- intermetallic Mo3In (Pm-3n): PET-OMat-S (machine-learned potential) unit cell volume 133.2 Å³, number of atoms in the cell 8
- Sr2BN2Cl (Pnma): DFT (r2SCAN) unit cell volume 478.8 Å³, number of formula units Z 4
- potassium cobalt selenide KCo2Se2 (I4/mmm): DFT (r2SCAN) unit cell volume 208.3 Å³, number of formula units Z 2
- calcium ytterbium arsenide CaYbAs (I4/mmm): DFT (r2SCAN) unit cell volume (Z = 4) 316.3 Å³